## Ag3SbSe2S2 (C2)
r2SCAN+rVV10 results
electron density of states mass: 0.19 m_e
effective density of conduction states at 300 K: 2.1e+18 per cm³
distance to the next conduction band: 1.29 eV
hole mass: 0.47 m_e
hole density of states mass: 0.67 m_e
effective density of valence states at 300 K: 1.4e+19 per cm³

## Na2MgHfO4 (P2/m)
r2SCAN results
electron density of states mass: 2.1 m_e
effective density of conduction states at 300 K: 7.5e+19 per cm³
distance to the next conduction band: 0.65 eV
hole mass: 2.5 m_e
hole density of states mass: 5.1 m_e
effective density of valence states at 300 K: 2.9e+20 per cm³